Computed values

Calculations on C5H8BrCuF2NO2 (P21/m) with r2SCAN+rVV10 yield a theoretical direct band gap of 2.01 eV. With hybrid DFT (HSE06), we obtain for Sn on the Ba site (SnBa) in Ba4Sn3O10 (I4/mmm, no. 139) (4e Wyckoff site, (x, y, z) = (0, 0, 0.3)) (remark: further charges may be stable) a transition level ε(+2/0) measured from the VBM of 2.04 eV and a transition level ε(+2/0) measured down from the CBM of 1.09 eV. With hybrid DFT (HSE06), we obtain for CsDyCdTe3 (Cmcm, no. 63) (remark: 4f levels left out) a theoretical VBM–CBM gap of 2.19 eV. Calculations on RbAg2PS4 (I-42m, no. 121) with r2SCAN+rVV10 yield a Vzz(Rb) of 0.47 ×10²¹ V/m², an EFG asymmetry parameter η at the Rb site of 0.00, a magnitude of e²qQ/h at the Rb site of 1.53 MHz, a position of the highest-frequency peak in the rubidium NQR spectrum of 0.763 MHz, a Vzz(Ag) of 8.31 ×10²¹ V/m² and an EFG asymmetry parameter η at the Ag site of 0.00.